According to DFT (r2SCAN), RuRb4O5 (No. 5) has an energy above hull of 21 meV/atom, a cohesive energy of 3.79 eV/atom and a density of 4.26 g/cm³.
According to r2SCAN+U, V2Cu2O7 (No. 15) has an energy above hull of 64 meV/atom and a density of 4.28 g/cm³. As measured, V2Cu2O7 (C2/c) has a density of 3.869 g/cm³ (β (ziesite), calculated from X-ray cell).
According to r2SCAN+rVV10, C10H14N2O6S2 (No. 14) has an energy above hull of 137 meV/atom, a cohesive energy of 4.68 eV/atom and a density of 1.71 g/cm³.
According to r2SCAN+rVV10, C16H20O3 (No. 2) has an energy above hull of 151 meV/atom, a cohesive energy of 4.79 eV/atom and a density of 1.31 g/cm³.
According to r2SCAN+rVV10, YAuTe2 (P-421m) has an energy above hull of 62 meV/atom, a cohesive energy of 4.30 eV/atom, a density of 7.94 g/cm³ and a formation energy with spin-orbit coupling of -0.999 eV/atom.
At the DFT (r2SCAN) level, NaSbCO7S (No. 4) shows an energy above hull of 54 meV/atom, a cohesive energy of 4.63 eV/atom, a density of 2.76 g/cm³ and a formation energy with spin-orbit coupling of -1.527 eV/atom.
According to DFT (r2SCAN), TlKO2 (No. 166) has an energy above hull of 0.0 meV/atom, a cohesive energy of 3.34 eV/atom, a density of 7.28 g/cm³ and a formation energy with spin-orbit coupling of -1.158 eV/atom.
According to DFT (r2SCAN), Co2VNbGe2 (No. 6) has an energy above hull of 15 meV/atom, a cohesive energy of 5.15 eV/atom and a density of 7.80 g/cm³.